Simulation summary

PBE force theorem, mean field run on FeZrSb (space group Pnma, #62), transition: Néel finished: mean-field Néel temperature from the magnetic force theorem = 444 K
PBE force theorem, mean field run on MnMgCl4 (space group Fdd2, #43), transition: Néel finished: mean-field Néel temperature from the magnetic force theorem = 195 K
PBE force theorem, mean field run on KMn4Sb3 (space group P4/mmm), transition: Néel finished: mean-field Néel temperature from the magnetic force theorem = 578 K